Simulation summary

When Fe₂Cl₃F (C2/m) is calculated with r2SCAN+U+rVV10, the calculated Eg (1L) is 3.09 eV and the calculated smallest direct gap of the isolated layer is 3.10 eV.
When SnTe₂S₆ (C2/m) is calculated with HSE06 hybrid DFT, the calculated Eg (1L) is 1.39 eV.
When Cu₃Mg(OH)₆Cl₂ (P3̄m1) is calculated with HSE06 hybrid DFT, the calculated Eg (1L) is 3.53 eV.
When SnAs₂Te₄ (R3̄m) is calculated with r2SCAN+rVV10, the calculated Eg (1L) is 0.56 eV, the calculated smallest direct gap of the isolated layer is 0.61 eV and the calculated monolayer band gap with spin-orbit coupling is 0.47 eV.
When ordered NiPSe₁.₅S₁.₅ (P1) is calculated with r2SCAN+rVV10, the calculated Eg (1L) is 1.54 eV and the calculated smallest direct gap of the isolated layer is 1.60 eV.
When Na₂CaP₂S₆·8H₂O (C2/c) is calculated with r2SCAN+rVV10, the calculated Eg (1L) is 3.64 eV and the calculated smallest direct gap of the isolated layer is 3.67 eV.
We ran HSE06 hybrid DFT on C6H8ClCuN2 (C2/c) and found that its calculated Eg (1L) is 2.58 eV.
We ran HSE06 hybrid DFT on TlReOCl₄ (C2/m) and found that its calculated Eg (1L) is 1.10 eV.
When C₈H₇CuO₂S (Pc) is calculated with HSE06 hybrid DFT, the calculated Eg (1L) is 2.29 eV.
When Ta₂CSe₂ (P3̄m1) is calculated with r2SCAN+rVV10, the calculated Eg (1L) is 0.00 eV.
When AcHAt₂ (R3m) is calculated with HSE06 hybrid DFT, the calculated Eg (1L) is 4.12 eV.
We ran HSE06 hybrid DFT on PtGeF₆ (C2/m) and found that its calculated Eg (1L) is 3.77 eV.
We ran HSE06 hybrid DFT on C₁₁H₁₆Ag₄I₄N₄ (P2/c) and found that its calculated Eg (1L) is 3.34 eV.
We ran HSE06 hybrid DFT on Te₂Se (Pnnm) and found that its calculated Eg (1L) is 1.17 eV.
When LaI₃ (Cmcm) is calculated with HSE06 hybrid DFT, the calculated Eg (1L) is 3.05 eV.
We ran HSE06 hybrid DFT on ZrMo2O8 (P-3m1) and found that its calculated Eg (1L) is 4.76 eV.